Computed values

formula  space group  functional  result
trigonal Hf₂ZrTiSe₈  P3̄m1  optB88-vdW  unit cell volume 301.1 Å³; number of formula units Z 1
rhombohedral LuCuO₃  R3̄c  BEEF-vdW  unit cell volume (hexagonal axes) 329.7 Å³; number of atoms in the cell 30
orthorhombic In₂Ga₂PAs₃  Pmm2  PBEsol+D3(BJ)  unit cell volume (8 atoms) 191.5 Å³; volume per atom 23.94 Å³
orthorhombic Ti₃Ru₂PdSb₃  Imm2  r²SCAN  unit cell volume (Z = 2) 346.7 Å³; volume per atom 19.26 Å³
orthorhombic CaNb₂O₄  Pbcm  r2SCAN+rVV10  unit cell volume (Z = 4) 349.2 Å³; volume per atom 12.47 Å³
Tl2ClBr  R-3m  PET-OMat-S (machine-learned potential)  unit cell volume (hexagonal axes, 12 atoms) 440.6 Å³; volume per atom 36.72 Å³
RuSi2  P4/mmm  SevenNet-l3i5 (machine-learned potential)  unit cell volume (3 atoms) 43.78 Å³
monoclinic Al₄TeS₃  Cm  r2SCAN+D3(BJ)-ATM  unit cell volume 394.8 Å³; number of atoms in the cell 16; volume per atom 24.67 Å³
orthorhombic Mo₂Ir₅Pd  Amm2  r²SCAN  unit cell volume 231.2 Å³; number of formula units Z 2
monoclinic CuGe₂P₃  Cm  r²SCAN  unit cell volume (Z = 2) 229.5 Å³
triclinic C₁₀H₆S₂  P1̄  rVV10  unit cell volume 399.8 Å³; number of formula units Z 2; volume per atom 11.11 Å³
tetragonal Rb₂CaMgSb₂  P4̄m2  r²SCAN  unit cell volume 225.3 Å³; number of formula units Z 1
TiSnPtSe6  Cm  rVV10  unit cell volume (Z = 2) 430.8 Å³
monoclinic Mo₂WVSe₅Te₃  Pm  r2SCAN+D3(BJ)  unit cell volume 268.1 Å³; number of formula units Z 1; volume per atom 22.34 Å³
CsRbPa2Te6  Fm-3m  r2SCAN+rVV10  unit cell volume (40 atoms) 1647 Å³; volume per atom 41.17 Å³
rhombohedral Cd₄ZnS₅  R3m  SevenNet-l3i5+D3(BJ) (machine-learned potential)  unit cell volume (hexagonal axes, 30 atoms) 720.9 Å³
CaCd2P2  P-3m1  r²SCAN  unit cell volume 112.1 Å³; number of formula units Z 1
triclinic PdTeBr₂  P1̄  r2SCAN+rVV10  unit cell volume 214.6 Å³; number of atoms in the cell 8; volume per atom 26.83 Å³
BaSm2ZnO5  Pnma  r2SCAN+D4  unit cell volume 521.6 Å³; number of atoms in the cell 36; volume per atom 14.49 Å³
hexagonal RbZnBi  P6₃/mmc  r2SCAN+rVV10  unit cell volume (6 atoms) 210.8 Å³; volume per atom 35.14 Å³
triclinic MnPd₄Au₇  P1̄  r²SCAN  unit cell volume (12 atoms) 196.9 Å³; volume per atom 16.41 Å³
trigonal CsK₂F₃  P3̄m1  N12  unit cell volume 128.3 Å³; number of formula units Z 1
cubic Sr₄CuFe₃O₁₂  Im3̄m  r²SCAN  unit cell volume (Z = 2) 446.4 Å³; volume per atom 11.16 Å³
HgSb3  Pm-3m  SCAN  unit cell volume 105.8 Å³; number of atoms in the cell 4